Calculated properties

Q: What does DFT-PBE give for Sr$_5$HgGe$_2$ [No. 140]?
A: The calculated density is 4.63 g/cc, the formation energy with respect to competing phases is 31 meV/atom, the cohesion energy is 2.47 eV per atom and the density of states at the Fermi energy is 0.79 per eV per atom.

Q: What does DFT-r2SCAN give for CdGaBO$_4$ [No. 82]?
A: The calculated density is 5.31 g/cc.

Q: What does DFT-r2SCAN give for CdSO4 [P6222, hexagonal]?
A: The calculated density is 4.10 g/cc, the formation energy with respect to competing phases is 23 meV/atom and the cohesion energy is 4.08 eV per atom.
When CdSO4 (orthorhombic, Pmn21) is measured, the density is 4.69 g/cm³ (298 K).

Task: estimate the DFT-r2SCAN result for Fe$_{15}$Ge$_{13}$ [No. 166].
Answer: calculated density 7.38 g/cc, formation energy with respect to competing phases 44 meV/atom, cohesion energy 4.31 eV per atom and density of states at the Fermi energy 0.54 per eV per atom

Q: What does r2SCAN+U give for CsCr$_3$O$_8$ [No. 164]?
A: The calculated density is 3.38 g/cc and the formation energy with respect to competing phases is 10 meV/atom.

Task: estimate the DFT-r2SCAN result for Na$_3$OCl [No. 148].
Answer: calculated density 2.02 g/cc and cohesion energy 3.08 eV per atom

Task: estimate the r2SCAN+U+rVV10 result for β-NaFeO$_2$.
Answer: calculated density 3.43 g/cc and formation energy with respect to competing phases 26 meV/atom
Measurements on NaFeO2 (Pna21) find a density of 3.36 g/cm³ (β, orthorhombic, calculated from X-ray cell).

Task: estimate the DFT-r2SCAN result for Li$_7$(CN$_2$)$_3$(N$_3$) [No. 2].
Answer: calculated density 1.64 g/cc, formation energy with respect to competing phases 31 meV/atom and cohesion energy 4.67 eV per atom